DFT results

TiPdZn₂ [No. 216] | vdW-DF | lowest optical phonon at the zone centre (negative if imaginary): 136.9 cm⁻¹
C12H8Br2N2O2Os [Pc] | r2SCAN+rVV10 | electron effective mass: 5.90 electron masses
Ba(NO₃)Cl [No. 62], (001) slab, top layer Cl, then Ba | DFT-r2SCAN | filled surface states above valence top: 0.49 eV | tensile surface stress averaged over directions: 0.4 N/m
CoBe2 [Cmcm] | DFT-r2SCAN | field gradient Vzz (Co): 2.24 ×10²¹ V/m² | field gradient's asymmetry (Co): 0.04 | quadrupole coupling size (Co): 22.7 MHz | highest NQR line (Co): 4.86 MHz
Hf₂TaW₂C₅ [No. 156] | DFT-r2SCAN | volume: 11.2 Å³ per atom
CsRb₂Ga₃F₁₂ [No. 166] | r2SCAN shifted to the HSE06 gap | refractive index at long wavelengths: 1.44 | electronic permittivity: 2.08 | refractive index at 589 nm: 1.45 | birefringence at long wavelengths: 0.014 | birefringence at 589 nm: 0.015 | Abbe number: 96
V₄CrIr₅ [No. 123] | DFT-PBEsol | volume: 13.3 Å³ per atom
Sr₂Mg₄AlSn₃ [No. 115] | DFT-r2SCAN | plasma frequency: 3.77 eV | rms Fermi velocity: 7.64 ×10⁵ m/s | resistivity times mean free path: 30.2 ×10⁻¹⁶ Ω m² | lowest plasma frequency: 0.81 eV | highest plasma frequency: 4.58 eV | resistivity times mean free path along best axis: 20.8 ×10⁻¹⁶ Ω m²
K₅CuTeS₂ [No. 123] | r2SCAN+rVV10 | hole mass (in the ab plane): 2.8 m_e | hole mass (along c): 6.4 m_e
GeAs₂O₇ [No. 2] | GW (G₀W₀@r2SCAN) | theoretical least direct gap: 5.95 eV | quasiparticle weight at valence top: 0.78 | quasiparticle weight at conduction bottom: 0.83 | theoretical band gap with spin-orbit coupling: 5.87 eV | theoretical least direct gap with spin-orbit coupling: 5.95 eV
Sr2AlUS6 [P21/c] | DFT-r2SCAN | energy above hull: 46 meV/atom | cohesive energy: 4.89 eV/atom | density: 4.53 g/cm³ | formation energy with spin-orbit coupling: -1.864 eV/atom
ScRuCoP₂ [No. 119] | DFT-r2SCAN | density of states within about 0.2 eV of the Fermi level: 0.408 states/eV per atom | Drude plasma energy (mean over directions): 4.209 eV | Drude plasma energy (in the basal plane): 3.612 eV | Drude plasma energy (along c): 5.201 eV | resistivity times mean free path, ρλ (mean over directions): 13.90 10⁻¹⁶ Ω m² | resistivity times mean free path, ρλ (in the basal plane): 17.30 10⁻¹⁶ Ω m²
Mn₆Sn₂CN [No. 123] | DFT-r2SCAN | shear modulus: 61 GPa | Young's modulus: 152 GPa
beryllium tungstate (BeWO₄) [No. 82], gap: G0W0 | the Bethe-Salpeter equation (on r2SCAN's bands) | binding energy of the lowest singlet exciton by the Bethe-Salpeter equation: 2.938 eV | height of the first bright exciton above the lowest singlet: 393 meV | separation of the lowest singlet from the first that isn't dark: 0.000 meV | total oscillator strength of the first bright exciton: 0.38 per nm³ | best-polarised oscillator strength of the first bright exciton: 1.1 per nm³ | height of the lowest singlet exciton above the lowest triplet: 431.2 meV
Sc₂HfN [No. 156] | DFT-r2SCAN (remark: the magnetic order is undecided) | magnetic moment: 0.01 μB per atom
TbAl₄ [No. 74], (103) slab | DFT-r2SCAN | surface energy: 1.25 J/m²